Calculated properties

Within PET-OMat-S (machine-learned potential), GeLaNi<sub>2</sub> (R-3m) is found to have a lowest optical-branch frequency at the BZ center (negative for an imaginary mode) of 84.56 cm⁻¹.
BaCu<sub>2</sub>S<sub>2</sub> (I4<sub>1</sub>/amd) ((001) plane strained biaxially by -3%, remaining dimensions unchanged) was studied in r2SCAN, where its lowest optical-branch frequency at the BZ center (negative for an imaginary mode) equals 21.13 cm⁻¹, its mean high-frequency relative permittivity equals 5.681 and its long-wavelength index of refraction (isotropic average) equals 2.384.
Within r2SCAN, O<sub>4</sub>TiZn<sub>2</sub> (Fd-3m) is found to have a lowest optical-branch frequency at the BZ center (negative for an imaginary mode) of 107.6 cm⁻¹, an average lattice thermal conductivity at 300 K of 9.609 W/m·K and a directionally averaged lattice thermal conductivity at 300 K without isotope scattering of 9.723 W/m·K.
Within PBEsol, BiNbO<sub>4</sub> (C2/c) (under biaxial strain of +2% in the (001) plane) is found to have a lowest optical-branch frequency at the BZ center (negative for an imaginary mode) of 64.69 cm⁻¹.
Within HSE06, AlAs<sub>3</sub>Ga<sub>3</sub>Sb (Amm2) is found to have a lowest optical-branch frequency at the BZ center (negative for an imaginary mode) of 53.83 cm⁻¹.
AuBaBiSe<sub>3</sub> (P2<sub>1</sub>/m) was studied in PET-OMAD-S (machine-learned potential), where its lowest optical-branch frequency at the BZ center (negative for an imaginary mode) equals 19.08 cm⁻¹.
Within PBEsol, HfO<sub>6</sub>Sn<sub>2</sub> (P-31m) (+1.2% uniaxial deformation along [0001]) is found to have a lowest optical-branch frequency at the BZ center (negative for an imaginary mode) of 99.24 cm⁻¹, a mean high-frequency relative permittivity of 4.669, a long-wavelength index of refraction (isotropic average) of 2.161 and a birefringence Δn (n<sub>e</sub> − n<sub>o</sub>) of -0.054.
Ta2MoCO2 (Pm, No. 6) was studied in PBEsol, where its lowest optical-branch frequency at the BZ center (negative for an imaginary mode) equals 106.9 cm⁻¹.
As<sub>2</sub>BeSi (Pna2<sub>1</sub>) was studied in HISS, where its lowest optical-branch frequency at the BZ center (negative for an imaginary mode) equals 94.83 cm⁻¹.
TaNbWCu (P4mm) was studied in SevenNet-0 (machine-learned potential), where its lowest optical-branch frequency at the BZ center (negative for an imaginary mode) equals 68.89 cm⁻¹.
Within HSEsol, MgNb<sub>2</sub>Ni<sub>3</sub> (P4/mmm) (under biaxial strain of -1.6% in the (001) plane) is found to have a lowest optical-branch frequency at the BZ center (negative for an imaginary mode) of 99.64 cm⁻¹.
Within LDA, GaHfIr (F-43m) is found to have a lowest optical-branch frequency at the BZ center (negative for an imaginary mode) of 135.4 cm⁻¹.
Within PBEsol, Ba<sub>2</sub>CaO<sub>3</sub>S<sub>3</sub>Zn<sub>3</sub> (R3) is found to have a lowest optical-branch frequency at the BZ center (negative for an imaginary mode) of 58.71 cm⁻¹, a mean high-frequency relative permittivity of 5.175, a long-wavelength index of refraction (isotropic average) of 2.275 and a birefringence Δn (n<sub>e</sub> − n<sub>o</sub>) of -0.246.
Within SevenNet-l3i5 (machine-learned potential), OPRuY (P4/nmm) is found to have a lowest optical-branch frequency at the BZ center (negative for an imaginary mode) of 50.21 cm⁻¹.
Within SevenNet-l3i5 (machine-learned potential), C<sub>2</sub>NTi<sub>3</sub> (P-3m1) (+2.4% uniaxial deformation along [1-100]) is found to have a lowest optical-branch frequency at the BZ center (negative for an imaginary mode) of 168.6 cm⁻¹.
ordered AlP<sub>0.25</sub>Sb<sub>0.75</sub> (P3m1) was studied in PET-OMat-S (machine-learned potential), where its lowest optical-branch frequency at the BZ center (negative for an imaginary mode) equals 41.27 cm⁻¹.
Within r2SCAN, As<sub>4</sub>Ga<sub>2</sub>InSb (Pmm2) (using the InGa<sub>2</sub>AlAs<sub>4</sub> cell parameters) is found to have a lowest optical-branch frequency at the BZ center (negative for an imaginary mode) of -59.60 cm⁻¹.
Within PBEsol, AlCoHfRu (F-43m) is found to have a lowest optical-branch frequency at the BZ center (negative for an imaginary mode) of 197.5 cm⁻¹.
Within PET-OMAD-S (machine-learned potential), GaAl2As3 (Immm) is found to have a lowest optical-branch frequency at the BZ center (negative for an imaginary mode) of 67.51 cm⁻¹.
Within PBEsol, MgNSr<sub>3</sub> (Pm-3m) is found to have a lowest optical-branch frequency at the BZ center (negative for an imaginary mode) of 88.81 cm⁻¹, an EPC constant λ of 0.251 and an electronic mean free path ℓ at 300 K of 6.711 nm.
Within HSE06, InRuSc<sub>2</sub> (P4/mmm) (at a pressure of 6 GPa) is found to have a lowest optical-branch frequency at the BZ center (negative for an imaginary mode) of 125.5 cm⁻¹.
Within MACE-MPA-0 (machine-learned potential), V<sub>3</sub>W<sub>2</sub> (Fmmm) is found to have a lowest optical-branch frequency at the BZ center (negative for an imaginary mode) of 94.15 cm⁻¹.
Within PET-OMAD-S (machine-learned potential), Cu<sub>4</sub>Mg<sub>3</sub>Y (P4/mmm) is found to have a lowest optical-branch frequency at the BZ center (negative for an imaginary mode) of 12.39 cm⁻¹.
As<sub>2</sub>BrClPb<sub>4</sub> (P2/m) was studied in PBEsol, where its lowest optical-branch frequency at the BZ center (negative for an imaginary mode) equals 30.55 cm⁻¹.